Simulation summary

Task: estimate the LDA result for Pd5AgSe in P4/mmm.
Answer: unit cell volume 107.5 Å³ and number of formula units Z 1

Task: estimate the r2SCAN result for calcite-type InBO3.
Answer: unit cell volume (hexagonal axes, 30 atoms) 314.8 Å³

Task: estimate the PET-OMat-S (machine-learned potential) result for ordered RhSn1.5Si0.5 in Fmm2.
Answer: unit cell volume (24 atoms) 451.7 Å³ and volume per atom 18.82 Å³

Task: estimate the LDA result for CsHgSbSe3 in Cmc21.
Answer: unit cell volume (Z = 4) 714.0 Å³ and volume per atom 29.75 Å³

Q: What does PBEsol give for Ga2Ge2O7 in C2/c?
A: The unit cell volume (Z = 4) is 531.5 Å³ and the volume per atom is 12.08 Å³.

Task: estimate the r2SCAN result for MoPdPt in Pmmm.
Answer: unit cell volume (6 atoms) 89.70 Å³ and volume per atom 14.95 Å³

Q: What does r2SCAN give for Y2Mg2O5 in P-3m1?
A: The unit cell volume is 226.4 Å³, the number of formula units Z is 2 and the volume per atom is 12.58 Å³.

Q: What does r2SCAN+rVV10 give for WSe3Br6 in P-1?
A: The unit cell volume (Z = 2) is 602.6 Å³.